Computed values

HSE06 run on GeO2 (space group C2/m), +0.5% uniaxial strain along [001] finished: conduction-band effective mass = 0.50 m₀
r²SCAN run on K3Ca2H7 (space group I4/mmm) finished: conduction-band effective mass = 0.85 m₀